Calculations on the Y-Ru-Zn compound Y$_{3}$Ru$_{2}$Zn$_{9}$ (Immm) with r2SCAN meta-GGA yield a ruthenium electric field gradient (V$_{zz}$) of -2.04 ×10²¹ V/m², a η of the EFG at Ru of 0.12, an absolute value of the nuclear quadrupole coupling constant of ruthenium of 22.7 MHz and a highest pure quadrupole resonance frequency of ruthenium of 6.78 MHz.
Calculations on Zr2IrIn (P4/mmm) with r2SCAN meta-GGA yield a zirconium electric field gradient (V$_{zz}$) of -0.56 ×10²¹ V/m², a η of the EFG at Zr of 0.00, an indium electric field gradient (V$_{zz}$) of -13.6 ×10²¹ V/m² and a η of the EFG at In of 0.00.
Calculations on Rb$_{2}$CeSc$_{2}$Se$_{6}$ (rubidium cerium scandium selenide) (C2/m) with r2SCAN+rVV10 yield a rubidium electric field gradient (V$_{zz}$) of -5.47 ×10²¹ V/m², a η of the EFG at Rb of 0.08, an absolute value of the nuclear quadrupole coupling constant of rubidium of 17.7 MHz, a highest pure quadrupole resonance frequency of rubidium of 8.84 MHz, a cerium electric field gradient (V$_{zz}$) of 5.45 ×10²¹ V/m² and a η of the EFG at Ce of 0.01.
With r2SCAN meta-GGA, we obtain for YMnNiC$_{2}$ (yttrium manganese nickel carbide) (I$\bar{4}$m2) an yttrium electric field gradient (V$_{zz}$) of -5.46 ×10²¹ V/m², a η of the EFG at Y of 0.00, a manganese electric field gradient (V$_{zz}$) of 1.58 ×10²¹ V/m², a η of the EFG at Mn of 0.00, an absolute value of the nuclear quadrupole coupling constant of manganese of 12.6 MHz and a highest pure quadrupole resonance frequency of manganese of 3.78 MHz.
Calculations on K$_{2}$RhBr$_{2}$Cl$_{4}$ (I4/mmm) with r2SCAN+rVV10 yield a bromine electric field gradient (V$_{zz}$) of 38.7 ×10²¹ V/m², a η of the EFG at Br of 0.00, an absolute value of the nuclear quadrupole coupling constant of bromine of 289 MHz, a highest pure quadrupole resonance frequency of bromine of 144 MHz, a chlorine electric field gradient (V$_{zz}$) of 19.7 ×10²¹ V/m² and a η of the EFG at Cl of 0.15.
Calculations on WCr2Ga (P4/mmm) with r2SCAN meta-GGA yield a tungsten electric field gradient (V$_{zz}$) of 17.2 ×10²¹ V/m², a η of the EFG at W of 0.00, a chromium electric field gradient (V$_{zz}$) of -3.23 ×10²¹ V/m², a η of the EFG at Cr of 0.00, an absolute value of the nuclear quadrupole coupling constant of chromium of 11.7 MHz and a highest pure quadrupole resonance frequency of chromium of 5.86 MHz.
With r2SCAN meta-GGA, we obtain for CeIrGeH (P$\bar{6}$m2) a germanium electric field gradient (V$_{zz}$) of 10.5 ×10²¹ V/m², a η of the EFG at Ge of 0.00, an absolute value of the nuclear quadrupole coupling constant of germanium of 49.7 MHz, a highest pure quadrupole resonance frequency of germanium of 8.29 MHz, a hydrogen electric field gradient (V$_{zz}$) of 0.60 ×10²¹ V/m² and a η of the EFG at H of 0.00.
With r2SCAN meta-GGA, we obtain for Ba3GaAlSi2 (Imm2, no. 44) a gallium electric field gradient (V$_{zz}$) of -3.23 ×10²¹ V/m², a η of the EFG at Ga of 0.75, an absolute value of the nuclear quadrupole coupling constant of gallium of 13.3 MHz, a highest pure quadrupole resonance frequency of gallium of 7.27 MHz, an aluminum electric field gradient (V$_{zz}$) of 1.10 ×10²¹ V/m² and a η of the EFG at Al of 0.48.
With r2SCAN meta-GGA, we obtain for the Mg-Ni-In compound MgNi$_{2}$In (P6$_{3}$/mmc) a magnesium electric field gradient (V$_{zz}$) of 2.77 ×10²¹ V/m², a η of the EFG at Mg of 0.00, an absolute value of the nuclear quadrupole coupling constant of magnesium of 13.3 MHz, a highest pure quadrupole resonance frequency of magnesium of 3.99 MHz, a nickel electric field gradient (V$_{zz}$) of 0.17 ×10²¹ V/m² and a η of the EFG at Ni of 0.00.
With r2SCAN meta-GGA, we obtain for ScPtAlSi (C2/m) a scandium electric field gradient (V$_{zz}$) of -2.56 ×10²¹ V/m², a η of the EFG at Sc of 0.96, an absolute value of the nuclear quadrupole coupling constant of scandium of 13.6 MHz, a highest pure quadrupole resonance frequency of scandium of 2.63 MHz, an aluminum electric field gradient (V$_{zz}$) of 0.87 ×10²¹ V/m² and a η of the EFG at Al of 0.53.
Calculations on C14H16Cl2N2O6 (P-1) with r2SCAN+rVV10 yield a nitrogen electric field gradient (V$_{zz}$) of -5.91 ×10²¹ V/m², a η of the EFG at N of 0.37, an absolute value of the nuclear quadrupole coupling constant of nitrogen of 2.92 MHz, a highest pure quadrupole resonance frequency of nitrogen of 2.46 MHz, a chlorine electric field gradient (V$_{zz}$) of 36.8 ×10²¹ V/m² and a η of the EFG at Cl of 0.14.
With r2SCAN meta-GGA, we obtain for RbPtAtO$_{6}$ (P312) a rubidium electric field gradient (V$_{zz}$) of -7.14 ×10²¹ V/m², a η of the EFG at Rb of 0.00, an absolute value of the nuclear quadrupole coupling constant of rubidium of 23.0 MHz, a highest pure quadrupole resonance frequency of rubidium of 11.5 MHz, an astatine electric field gradient (V$_{zz}$) of 20.8 ×10²¹ V/m² and a η of the EFG at At of 0.00.
Calculations on HoZnPO (R$\bar{3}$m) with r2SCAN meta-GGA yield a zinc electric field gradient (V$_{zz}$) of 3.73 ×10²¹ V/m², a η of the EFG at Zn of 0.00, an absolute value of the nuclear quadrupole coupling constant of zinc of 11.0 MHz and a highest pure quadrupole resonance frequency of zinc of 3.30 MHz.
With r2SCAN+rVV10, we obtain for H2SeO4 (P212121) a selenium electric field gradient (V$_{zz}$) of -8.92 ×10²¹ V/m² and a η of the EFG at Se of 0.62.
Calculations on Mg$_{4}$MnTe$_{4}$Se (I$\bar{4}$) with r2SCAN+rVV10 yield a magnesium electric field gradient (V$_{zz}$) of -0.32 ×10²¹ V/m², a η of the EFG at Mg of 0.35, an absolute value of the nuclear quadrupole coupling constant of magnesium of 1.56 MHz, a highest pure quadrupole resonance frequency of magnesium of 0.458 MHz, a manganese electric field gradient (V$_{zz}$) of 0.085 ×10²¹ V/m² and a η of the EFG at Mn of 0.00.
Calculations on the Ca-Pt-Cd compound CaPtCd (Pnma) with r2SCAN meta-GGA yield a calcium electric field gradient (V$_{zz}$) of 1.50 ×10²¹ V/m², a η of the EFG at Ca of 0.03, an absolute value of the nuclear quadrupole coupling constant of calcium of 1.48 MHz, a highest pure quadrupole resonance frequency of calcium of 0.318 MHz, a cadmium electric field gradient (V$_{zz}$) of -4.85 ×10²¹ V/m² and a η of the EFG at Cd of 0.25.
With r2SCAN meta-GGA, we obtain for Mn4ZnSnC2 (P-6m2) a carbon electric field gradient (V$_{zz}$) of 0.47 ×10²¹ V/m² and a η of the EFG at C of 0.00.
Calculations on La2Ag5Ga3 (Ibam) with r2SCAN meta-GGA yield a lanthanum electric field gradient (V$_{zz}$) of 5.38 ×10²¹ V/m², a η of the EFG at La of 0.15, an absolute value of the nuclear quadrupole coupling constant of lanthanum of 26.8 MHz and a highest pure quadrupole resonance frequency of lanthanum of 5.73 MHz.
Calculations on Cs$_{2}$BaU$_{2}$O$_{7}$ (cesium barium uranium oxide) (I4/mmm) with r2SCAN+U yield a cesium electric field gradient (V$_{zz}$) of 2.00 ×10²¹ V/m², a η of the EFG at Cs of 0.00, an absolute value of the nuclear quadrupole coupling constant of cesium of 0.166 MHz, a highest pure quadrupole resonance frequency of cesium of 0.036 MHz, a barium electric field gradient (V$_{zz}$) of -1.70 ×10²¹ V/m² and a η of the EFG at Ba of 0.00.
Calculations on TiOF (P2/m) with r2SCAN+U yield a titanium electric field gradient (V$_{zz}$) of 7.83 ×10²¹ V/m², a η of the EFG at Ti of 0.63, an absolute value of the nuclear quadrupole coupling constant of titanium of 46.8 MHz, a highest pure quadrupole resonance frequency of titanium of 9.61 MHz, an oxygen electric field gradient (V$_{zz}$) of -3.52 ×10²¹ V/m² and a η of the EFG at O of 0.01.
Calculations on Pd$_{3}$RhTe$_{8}$ (palladium rhodium telluride) (C2/m) with r2SCAN+rVV10 yield a rhodium electric field gradient (V$_{zz}$) of 2.86 ×10²¹ V/m² and a η of the EFG at Rh of 0.36.
With r2SCAN meta-GGA, we obtain for HfTiAs$_{2}$ (hafnium titanium arsenide) (P$\bar{6}$m2) a hafnium electric field gradient (V$_{zz}$) of -7.48 ×10²¹ V/m², a η of the EFG at Hf of 0.00, an absolute value of the nuclear quadrupole coupling constant of hafnium of 610 MHz, a highest pure quadrupole resonance frequency of hafnium of 131 MHz, a titanium electric field gradient (V$_{zz}$) of -1.95 ×10²¹ V/m² and a η of the EFG at Ti of 0.00.
With r2SCAN+rVV10, we obtain for NaBa$_{3}$O$_{2}$ (sodium barium oxide) (Cmcm) a sodium electric field gradient (V$_{zz}$) of -0.30 ×10²¹ V/m², a η of the EFG at Na of 0.05, an absolute value of the nuclear quadrupole coupling constant of sodium of 0.746 MHz, a highest pure quadrupole resonance frequency of sodium of 0.373 MHz, an oxygen electric field gradient (V$_{zz}$) of -1.20 ×10²¹ V/m² and a η of the EFG at O of 0.40.
Calculations on Rb$_{3}$Ba$_{2}$RhO$_{6}$ (rubidium barium rhodium oxide) (C2/m) with r2SCAN meta-GGA yield a barium electric field gradient (V$_{zz}$) of 21.3 ×10²¹ V/m², a η of the EFG at Ba of 0.16, an absolute value of the nuclear quadrupole coupling constant of barium of 122 MHz, a highest pure quadrupole resonance frequency of barium of 61.1 MHz, a rhodium electric field gradient (V$_{zz}$) of 12.2 ×10²¹ V/m² and a η of the EFG at Rh of 0.08.
With r2SCAN+rVV10, we obtain for Tl3Mg2SbTe6 (C2/m) a magnesium electric field gradient (V$_{zz}$) of 0.15 ×10²¹ V/m², a η of the EFG at Mg of 0.86, an absolute value of the nuclear quadrupole coupling constant of magnesium of 0.722 MHz, a highest pure quadrupole resonance frequency of magnesium of 0.195 MHz, an antimony electric field gradient (V$_{zz}$) of -1.78 ×10²¹ V/m² and a η of the EFG at Sb of 0.06.
Calculations on NaAgHgCl$_{4}$ (sodium silver mercury chloride) (Imma) with r2SCAN+rVV10 yield a sodium electric field gradient (V$_{zz}$) of -0.21 ×10²¹ V/m², a η of the EFG at Na of 0.85, an absolute value of the nuclear quadrupole coupling constant of sodium of 0.534 MHz, a highest pure quadrupole resonance frequency of sodium of 0.298 MHz and a silver electric field gradient (V$_{zz}$) of -6.63 ×10²¹ V/m².
With r2SCAN meta-GGA, we obtain for the Ni-Cu compound NiCu (P4/nmm) a nickel electric field gradient (V$_{zz}$) of 0.38 ×10²¹ V/m², a η of the EFG at Ni of 0.00, an absolute value of the nuclear quadrupole coupling constant of nickel of 1.47 MHz, a highest pure quadrupole resonance frequency of nickel of 0.735 MHz, a copper electric field gradient (V$_{zz}$) of -0.09 ×10²¹ V/m² and a η of the EFG at Cu of 0.00.
Calculations on the Sc-Zr-Zn compound Sc$_{2}$ZrZn$_{3}$ (P4/mmm) with r2SCAN meta-GGA yield a scandium electric field gradient (V$_{zz}$) of -0.77 ×10²¹ V/m², a η of the EFG at Sc of 0.00, an absolute value of the nuclear quadrupole coupling constant of scandium of 4.10 MHz, a highest pure quadrupole resonance frequency of scandium of 0.878 MHz, a zirconium electric field gradient (V$_{zz}$) of 2.57 ×10²¹ V/m² and a η of the EFG at Zr of 0.00.
Calculations on the Sc-Cu-Zn compound ScCu$_{3}$Zn$_{6}$ (P2$_{1}$/c) with r2SCAN meta-GGA yield a scandium electric field gradient (V$_{zz}$) of 3.31 ×10²¹ V/m², a η of the EFG at Sc of 0.64, an absolute value of the nuclear quadrupole coupling constant of scandium of 17.6 MHz and a highest pure quadrupole resonance frequency of scandium of 3.61 MHz.
With r2SCAN meta-GGA, we obtain for the Y-Ru-Sn compound Y$_{2}$Ru$_{3}$Sn$_{5}$ (Ibam) an yttrium electric field gradient (V$_{zz}$) of 4.88 ×10²¹ V/m² and a η of the EFG at Y of 0.33.
With r2SCAN meta-GGA, we obtain for the Ti-Rh-Pd-Zn compound TiRhPdZn (I$\bar{4}$m2) a palladium electric field gradient (V$_{zz}$) of 3.70 ×10²¹ V/m², a η of the EFG at Pd of 0.00, an absolute value of the nuclear quadrupole coupling constant of palladium of 59.1 MHz, a highest pure quadrupole resonance frequency of palladium of 17.7 MHz, a zinc electric field gradient (V$_{zz}$) of -1.41 ×10²¹ V/m² and a η of the EFG at Zn of 0.00.
Calculations on the Ba-Rh-Cu-Zn compound Ba$_{4}$Rh$_{2}$CuZn (P$\bar{6}$m2) with r2SCAN+rVV10 yield a copper electric field gradient (V$_{zz}$) of 5.56 ×10²¹ V/m², a η of the EFG at Cu of 0.00, an absolute value of the nuclear quadrupole coupling constant of copper of 29.6 MHz, a highest pure quadrupole resonance frequency of copper of 14.8 MHz, a zinc electric field gradient (V$_{zz}$) of 8.42 ×10²¹ V/m² and a η of the EFG at Zn of 0.00.